Calculated properties

AlMg2N4Ta (Pmn21, No. 31) was studied in r2SCAN shifted to the HSE06 gap, where its photon energy hν at the 1 per micron onset of direct absorption equals 5.14 eV, its calculated excess of the optical onset over the energy gap equals 0.47 eV, its photon energy hν at the 10 per micron onset of direct absorption equals 5.61 eV, its absorption coefficient at 589 nm from direct transitions equals 0.00 per μm and its photovoltaic efficiency limit of a 0.5 μm film from direct optical transitions equals 0.0 %.